{"formula": "Hg2Pb4SSe4Te", "sg": "Cm", "xc": "DFT (r2SCAN)", "remark": "doubtful: the gap is so narrow that the bands may be inverted", "directionally averaged hole effective mass (harmonic mean) [m0]": 0.369}
{"formula": "BrFPb", "case": "two-dimensional crystal", "xc": "DFT (r2SCAN)", "directionally averaged hole effective mass (harmonic mean) [m0]": 0.960, "average in-plane Young's modulus of the sheet [N/m]": 49.88}
{"formula": "hexagonal GeO2", "xc": "GLLB-SC", "remark": "doubtful", "directionally averaged hole effective mass (harmonic mean) [m0]": 5.586}
{"formula": "N6Sn3W", "sg": "Cmc2_1", "xc": "DFT (r2SCAN)", "remark": "doubtful", "directionally averaged hole effective mass (harmonic mean) [m0]": 0.896}
{"formula": "AlBiMg2O6", "sg": "R3", "case": "+1.6% biaxial strain in the (0001) plane", "xc": "hybrid DFT (HSE06)", "remark": "doubtful", "directionally averaged hole effective mass (harmonic mean) [m0]": 1.892}
{"formula": "Be2Cd2S3Te", "sg": "R3m", "xc": "DFT (PBEsol)", "directionally averaged hole effective mass (harmonic mean) [m0]": 0.356, "modulus of rigidity (Hill average) [GPa]": 24.88, "VRH Young's modulus [GPa]": 66.18, "elastic stiffness c11 [GPa]": 95.20, "elastic stiffness c12 [GPa]": 45.40}
{"formula": "SrHgGeSe4", "sg": "Ama2", "case": "at 1 GPa", "xc": "DFT (PBEsol)", "directionally averaged hole effective mass (harmonic mean) [m0]": 0.528}
{"formula": "Li3NbS2Se2", "sg": "Cmm2", "xc": "DFT (PBEsol)", "remark": "doubtful", "directionally averaged hole effective mass (harmonic mean) [m0]": 1.768}
{"formula": "CaY4Se7", "sg": "Cm", "xc": "PBEsol+U", "directionally averaged hole effective mass (harmonic mean) [m0]": 0.517}
{"formula": "Li2RaS4Si", "sg": "I-42m", "xc": "r2SCAN+D4", "directionally averaged hole effective mass (harmonic mean) [m0]": 1.079}
{"formula": "C2CdHgN4", "sg": "P-3m1", "case": "3 + 3 superlattice", "xc": "DFT (LDA)", "directionally averaged hole effective mass (harmonic mean) [m0]": 1.509}
{"formula": "PdSBr", "sg": "C2/m", "xc": "vdW-DF-cx", "remark": "doubtful", "directionally averaged hole effective mass (harmonic mean) [m0]": 1.381}
{"formula": "SrGeBr6", "sg": "Fm-3m", "xc": "r2SCAN-L", "remark": "doubtful", "directionally averaged hole effective mass (harmonic mean) [m0]": 1.746}
{"formula": "Li3AsS3Te", "sg": "R3m", "xc": "DFT (PBEsol)", "directionally averaged hole effective mass (harmonic mean) [m0]": 1.608, "modulus of rigidity (Hill average) [GPa]": 4.51, "VRH Young's modulus [GPa]": 11.56, "elastic stiffness c11 [GPa]": 17.59, "elastic stiffness c12 [GPa]": 6.04}
{"formula": "Br6CaK2Pb", "sg": "R3", "xc": "DFT (PBEsol)", "directionally averaged hole effective mass (harmonic mean) [m0]": 2.699, "modulus of rigidity (Hill average) [GPa]": 6.50, "VRH Young's modulus [GPa]": 17.65, "elastic stiffness c11 [GPa]": 32.19, "elastic stiffness c12 [GPa]": 19.90}
{"formula": "GaIrTiZn", "sg": "F-43m", "xc": "TM", "directionally averaged hole effective mass (harmonic mean) [m0]": 0.526}